Calculated properties

Calculations on La2Co3IrAs4 (P-4m2) with r2SCAN yield a bulk resistivity times mean free path along the axis where the product is largest of 38.4 ×10⁻¹⁶ Ω m².